Simulation summary

Ca2PtZn2 [C2/c]
functional: DFT (r2SCAN)
bulk resistivity times mean free path along the axis where the product is largest: 27.1 ×10⁻¹⁶ Ω m²

a-Si<sub>2</sub>N<sub>2</sub>O, interstitial C (C<sub>i</sub>), averaged over sites, E<sub>F</sub> = E<sub>VBM</sub>, μ<sub>C</sub> = E(graphite) per atom
functional: DFT (r2SCAN)
remark: the same calculation in HSE06 failed its lab check in oxides; a learned potential made the glass
formation energy of the defect with charge +2: 2.29 eV
formation energy of the defect with charge +1: 3.03 eV
formation energy of the defect with charge 0: 3.40 eV
formation energy of the defect with charge -1: 5.57 eV
formation energy of the defect with charge -2: 8.15 eV

SnTlPt<sub>6</sub> [P4/mmm]
functional: DFT (r2SCAN)
reflectance at 450 nm: 59 %
reflectance at 550 nm: 68 %
reflectance at 633 nm: 65 %
reflectance at 650 nm: 65 %

TiZrBa<sub>2</sub>O<sub>6</sub> [Fm-3m], electron transport
functional: r²SCAN + SOC
maximum PF/τ at 300 K: 28 ×10¹⁰ W/(m K² s)
maximum PF/τ at 600 K: 68 ×10¹⁰ W/(m K² s)
maximum PF/τ at 900 K: 100 ×10¹⁰ W/(m K² s)